Simulation summary

r2SCAN+rVV10 predicts that NaGeAs3 (space group #11) has an energy separation ΔE to the next valence band of 0.64 eV.
r2SCAN+rVV10 predicts that La2GeTe (space group #59) has a solar absorptance at zero transmittance of 63 %, a luminous transmittance T_lum for a 10 nm thin film of 42 %, a spectral width of the indefinite-permittivity range of 0.00 eV and a mean imaginary dielectric constant ε₂ due to interband transitions at wavelengths of 800 to 2500 nm of 13.
r2SCAN predicts that NaTlCu2F8 (space group #97) has a mh (∥ ab) of 22 mₑ.
HSE06 predicts that LaYAl2O6 (space group Pmma) (Pmma order with 67% unlike pairs) has a calculated band gap of 5.50 eV.
r2SCAN+rVV10 predicts that hexagonal Li3As (0001)/hexagonal CdSe (0001)A has an ideal work of separation of 1.08 J m-2, a d_min (film–substrate) of 2.59 Å and an interfacial dipole shift of -1.35 eV.
r2SCAN+U predicts that TaV2O6 (space group #1) has a hydrostatic pressure coefficient of the energy gap of -21.8 meV/GPa, a calculated dE_g/d ln V of 3.35 eV, a calculated slope of the minimum direct gap vs. ln(V/V0) of 3.40 eV, a fractional change in magnetic moment per fractional change in volume of 0.28 and a bulk modulus under hydrostatic loading of 153 GPa.
r2SCAN predicts that HgUO4 (space group Cmmm) has a modulus of rigidity of 26 GPa and a Young's modulus of 71 GPa.
r2SCAN gives Sc6WO12 (space group #148) (uniaxial strain ∥ [1-100]: +1%) (remark: doubtful) an effective mass of electrons of 4.66 mₑ.
r2SCAN gives Ag4ZnF6 (space group P4/mnc) a ρ_calc of 6.66 g/cc.
vdW-DF3-opt2 predicts that Nb4AlC3 MAX phase has a bulk modulus K of 223 GPa.
r2SCAN gives the (110) surface of Gd7HfV7SiO32 (space group Fmm2) a specific surface energy of 2.26 J m-2.
r2SCAN predicts that a film of Re3Ti on amorphous ZrO2 (remark: a learned potential made the glass) has a vacuum work function of the electrode cleaved from the insulator of 3.842 eV and an unrelaxed interfacial separation energy per unit area of 3.643 J m-2.
r2SCAN+rVV10 predicts that Fr6Cl5 (space group #12) has an electron population outside the atomic regions per formula unit of 0.28.
r2SCAN gives Ca3Sn2N2 (space group #11) a spectral width of the indefinite-permittivity range of 1.30 eV and a mean imaginary dielectric constant ε₂ due to interband transitions at wavelengths of 800 to 2500 nm of 3.6.
r2SCAN predicts that Ti5Zn2Al (space group I4/mmm) (remark: the magnetic order is undecided) has a magnetic moment per atom of 0.29 μB per atom.
DD-RSH-CAM predicts that Ti on the Ge site (Ti_{Ge}) in TiGeO4 (space group #65) has an ε(0/+1) − Ev of 0.85 eV and an Ec − ε(0/+1) of 3.04 eV.